[MACE-MPA-0 (machine-learned potential)] C2 Si1 Ti1 [P6_3mc, No. 186]: cell volume V (Z = 2) = 92.56 Å³
[r²SCAN] Co1 O5 Sr3 [P-3, No. 147]: cell volume V (Z = 2) = 279.9 Å³
[r²SCAN] Mo1 Zn2 [Fd-3m, No. 227]: cell volume V = 328.3 Å³, number of formula units Z = 8, volume per atom = 13.68 Å³
[r²SCAN] Ag1 Au1 Mn1 [Pnma, No. 62]: cell volume V = 200.3 Å³, number of formula units Z = 4, volume per atom = 16.69 Å³
[MACE-MPA-0 (machine-learned potential)] Pd1 Sb1 Zr6 [Pm-3, No. 200]: cell volume V = 168.2 Å³, number of atoms in the cell = 8
[r²SCAN] layered perovskite NaLaTiO4: cell volume V = 185.1 Å³, number of formula units Z = 2, volume per atom = 13.22 Å³
[PET-OMat-S (machine-learned potential)] Y2AuAgSb4 [P-4m2]: cell volume V (Z = 1) = 195.7 Å³
[GGA-PBEsol] Ba2 Br3 I1 [P-4m2, No. 115]: cell volume V = 232.7 Å³, number of formula units Z = 1
[GGA-PBEsol] MoGe2 [P6222]: cell volume V (9 atoms) = 133.5 Å³
[r²SCAN+U] Mg4 O9 W2 [C2/c, No. 15]: cell volume V = 642.0 Å³, number of atoms in the cell = 60, volume per atom = 10.70 Å³
[r²SCAN] cubic Rb2KInF6: cell volume V = 758.8 Å³, number of formula units Z = 4
[GGA-PBE] Ga1 N2 Sc1 [P4/mmm, No. 123]: cell volume V = 43.34 Å³, number of formula units Z = 1
[r²SCAN] Be1 Cl2 Ge1 S2 [I4_1/a, No. 88]: cell volume V (Z = 16) = 2412 Å³
[LDA] rock-salt GaAs [Fm-3m]: cell volume V (8 atoms) = 146.6 Å³
[MACE-MPA-0 (machine-learned potential)] Ge1 In1 Sb1 Te4 [I-4m2, No. 119]: cell volume V = 440.9 Å³, number of atoms in the cell = 14
[GGA-PBEsol] ScIrCoIn [I-4m2]: cell volume V = 123.5 Å³, number of formula units Z = 2
[r²SCAN+rVV10] Ge1 K1 La1 S4 [P2_1, No. 4]: cell volume V (14 atoms) = 366.7 Å³
[PET-OMat-S (machine-learned potential)] Ga1 La1 Zn1 [C2/m, No. 12]: cell volume V (12 atoms) = 274.6 Å³
[GGA-PBEsol] Sn2Ge2Se3Te [P4/mmm]: cell volume V = 201.4 Å³, number of formula units Z = 1
[r²SCAN+U] GaVO4 [I-4]: cell volume V = 232.8 Å³, number of formula units Z = 2
[SCAN] RaCd2P2 [P-3m1]: cell volume V (5 atoms) = 132.7 Å³
[GGA-PBEsol] Ag2SnSTe2 [Cmc21]: cell volume V (24 atoms) = 697.8 Å³, volume per atom = 29.08 Å³
[MACE-MPA-0 (machine-learned potential)] As2 Ba3 Cu2 O2 Sr1 [Pm, No. 6]: cell volume V = 239.4 Å³, number of formula units Z = 1
[r²SCAN] beta-HgS [F-43m]: cell volume V = 208.4 Å³, number of formula units Z = 4, volume per atom = 26.05 Å³
[r²SCAN] Ca2 O3 V1 [Immm, No. 71]: cell volume V = 148.3 Å³, number of atoms in the cell = 12
[GGA-PBE] Cu1 Nb2 S4 [Pmc2_1, No. 26]: cell volume V = 259.7 Å³, number of atoms in the cell = 14
[r²SCAN] Ce6Fe2Ga [Immm]: cell volume V (Z = 4) = 949.3 Å³, volume per atom = 26.37 Å³
[r²SCAN] Ag1 B1 F2 O1 [P2_1/c, No. 14]: cell volume V = 699.6 Å³, number of formula units Z = 12, volume per atom = 11.66 Å³
[r²SCAN] Al5 Ca4 Si6 [Cmc2_1, No. 36]: cell volume V = 1251 Å³, number of formula units Z = 4, volume per atom = 20.85 Å³
[r²SCAN] Nb1 Pt14 Zn1 [P4/mmm, No. 123]: cell volume V = 244.2 Å³, number of formula units Z = 1
[PET-MAD-S 1.6 (machine-learned potential)] InAl5As6 [Pmm2]: cell volume V (12 atoms) = 285.0 Å³, volume per atom = 23.75 Å³
[PET-OMat-S (machine-learned potential)] Nb1 Rh1 [Pmma, No. 51]: cell volume V (Z = 6) = 192.3 Å³